{"formula": "CoCu2Al3", "sg": "P4/mmm, no. 123", "xc": "r2SCAN", "incompressibility [GPa]": 150}
{"formula": "LaPdSb (10-13) surface", "sg": "P63/mmc, no. 194", "xc": "r2SCAN+rVV10", "surface energy σ [J m⁻²]": 1.2}
{"formula": "BaCaAu", "sg": "Pbca, no. 61", "xc": "r2SCAN", "calculated band gap with SOC [eV]": 0.00}
{"formula": "Ca8As5Cl", "sg": "I-4", "xc": "r2SCAN+rVV10", "valence-band separation E_v1 − E_v2 [eV]": 0.00}
{"formula": "CaF2-type NiSi2(111)/ε-Ni3N(0001) stack", "xc": "r2SCAN+rVV10", "work of separation [J m⁻²]": 3.77, "shortest interatomic distance across the interface [Å]": 2.15, "contact potential difference [eV]": -0.441}
{"formula": "ordered inverse spinel Zn2TiO4", "case": "electrons", "xc": "r2SCAN+SOC", "300 K Seebeck coefficient when doped to 1e+18 carriers per cubic centimeter [μV K⁻¹]": -575, "300 K Seebeck coefficient when doped to 1e+19 carriers per cubic centimeter [μV K⁻¹]": -378, "300 K Seebeck coefficient when doped to 1e+20 carriers per cubic centimeter [μV K⁻¹]": -191, "300 K Seebeck coefficient when doped to 1e+21 carriers per cubic centimeter [μV K⁻¹]": -61}
{"formula": "Mg3Mn2Te5", "sg": "Imm2", "case": "(100) surface", "xc": "r2SCAN", "NH3 adsorption energy ΔE_ads in the molecular state from r2SCAN [eV]": -1.32}
{"formula": "cubic CaVO3", "sg": "Pm-3m", "xc": "LDA", "remark": "doubtful", "largest local magnetic moment (spin contribution) [μB]": 0.169}